Calculated properties

[HSE06] InGeS (space group P4/nmm): cell volume = 126.7 Å³, number of atoms in the cell = 6
[MACE-MPA-0 (machine-learned potential)] hexagonal lanthana (space group P3̄m1): cell volume (Z = 1) = 82.56 Å³, volume per atom = 16.51 Å³
[HSEsol] Eu2Co4AsP3 (space group Amm2): cell volume = 298.5 Å³, number of formula units Z = 2
[r²SCAN] Ce₄SrO₉ (space group I4̄): cell volume = 415.2 Å³, number of formula units Z = 2
[PET-OMat-S (machine-learned potential)] wurtzite InP (space group P63mc): cell volume = 105.8 Å³, number of formula units Z = 2
[optB86b-vdW] Hf₂Ba₂O₅Cl₂ (space group I4/mmm): cell volume = 426.6 Å³, number of formula units Z = 2
[r²SCAN+SOC] Ag₄KCsRb₂Te₄ (space group C2/m): cell volume = 837.4 Å³, number of formula units Z = 2
[PBEsol] Sc₃Se₂S (space group Immm): cell volume (12 atoms) = 226.6 Å³